At the r2SCAN meta-GGA level, Ba5Eu8Zn4O21 [I4/m] shows an electron density of states mass of 10 m_e, an effective density of conduction states at 300 K of 8.2e+20 per cm³, a distance to the next conduction band of its spin of 0.00 eV, a distance to the conduction bottom of the other spin of 3.29 eV, a hole mass of 6.4 m_e and a hole density of states mass of 4.8 m_e.